Computed values

compound, symmetry, method, remark, result, expt.
Cu1 Ta1, Pmmn, PET-MAD-S 1.6 (machine-learned potential), doubtful: it relaxed to a cell whose proportions differ from the given one's by over 8%, cell volume per atom 15 Å³ per atom, -
hcp Pr, P63/mmc, DFT (r2SCAN), -, E_hull 26 meV per atom; crystallographic density Dx 6.25 g cm⁻³, "Pr (α, P63/mmc): density 6.769 g/cm³ (298 K)"
Cl2 Zr1, P-1, hybrid DFT (HSE06), -, largest sphere-integrated Zr moment magnitude 0.19 μ_B, -
As1 C2 Ge1 Ti4, P-6m2, DFT (r2SCAN), -, per-atom electron population of the occupied Ti(3d) states 2.8; DOS-weighted average of E − EF over occupied Ti 3d states -2.62 eV; per-atom electron population of the occupied Ge(4s) states 1.5; DOS-weighted average of E − EF over occupied Ge 4s states -8.65 eV; per-atom electron population of the occupied Ge(4p) states 2.9; DOS-weighted average of E − EF over occupied Ge 4p states -3.00 eV, -
N2 Ti1 Zn1, P-4m2, DFT (r2SCAN), -, net magnetic moment μ 0.0 μ_B/atom, -
Y4SnS2, Cmcm, r²SCAN+rVV10, -, elastic constant C11 122 GPa; elastic constant C12 66.2 GPa; elastic constant C13 48.6 GPa; elastic constant C22 111 GPa; elastic constant C23 59.6 GPa; elastic constant C33 141 GPa, -
Ni6 Rh1 Zr2, C2/m, DFT (r2SCAN), -, cell volume per atom 13 Å³ per atom, -
CaRh2B2, Fddd, HSE06+SOC, -, relaxation-time-normalized electrical conductivity of the undoped crystal parallel to the c axis at room temperature 60 ×10¹⁸ per Ω m s; relaxation-time-normalized electrical conductivity of the undoped crystal parallel to the c axis at 600 K 64 ×10¹⁸ per Ω m s; relaxation-time-normalized electrical conductivity of the undoped crystal parallel to the c axis at 900 K 72 ×10¹⁸ per Ω m s, -
Ca1 Ga2 Pd1 Rh1, I-4m2, DFT (r2SCAN), -, Bader partial charge averaged over Ca sites 1.44 e; Bader partial charge averaged over Rh sites -0.78 e; Bader partial charge averaged over Pd sites -0.73 e; Bader partial charge averaged over Ga sites 0.03 e, -
Ba₂OTe(001)/In₂Si₂O₇(110) stack, -, r²SCAN+rVV10 with HSE06 band edges, -, VBO (Ba₂OTe − In₂Si₂O₇) 2.91 eV; CBO (Ba₂OTe − In₂Si₂O₇) 0.55 eV, -
Cl2 Ni5 O12 Se4, P-1, r²SCAN+U, -, cell volume per atom 14 Å³ per atom, -
Br6 Cd1 K4, R-3c, r²SCAN+rVV10, -, minimum Cd–Br interatomic distance 2.79 angstrom; minimum K–Br interatomic distance 3.21 angstrom, -